Computed values

| crystal | space group | method | conventional cell volume (15 atoms) [Å³] |
|---|---|---|---|
| tetragonal Rb₃Co₄O₈ | P4̄ | r2SCAN+U | 261.3 |